DFT results

According to r²SCAN, neutral antisite Mo on the Nb sublattice in Ta-Nb-Mo compound Ta2NbMo3 (P4/mmm, no. 123) (24-atom simulation cell) has a mean outward shift of the defect site's first shell of neighbours of -0.020 Å and a largest shift of a host atom of 0.020 Å.

According to r²SCAN, neutral antisite Sc on the Se sublattice in ScSeS (C2/m, no. 12) (36-atom simulation cell) has a mean outward shift of the defect site's first shell of neighbours of -0.345 Å and a largest shift of a host atom of 0.421 Å.